First-principles data

When rock-salt PbSe (Fm-3m) (+3.6% uniaxial strain along [001], other dimensions held) is calculated with DFT-r2SCAN, the electron band mass is 0.15 mₑ. As measured, unstrained PbSe (Fm-3m) has an electron mass of 0.3 m_e (density-of-states).
We ran PBE+D3(BJ) on a two-dimensional structure of skippenite (Bi2Se2Te) (3-layer slab) and found that its cleavage energy E_cl is 0.42 J/m2.